formula & space group & method & ΔH_f [eV per atom] \\
\hline
Gd2Ag2In & P4/mbm & DFT-r2SCAN & -0.39 \\
Zn2SnGeN4 & Pmn21 & DFT-r2SCAN & -0.20 \\
Ta3Mo2Ni4 & No. 139 & DFT-r2SCAN & -0.25 \\
Zr2N & No. 141 & DFT-r2SCAN & -1.38 \\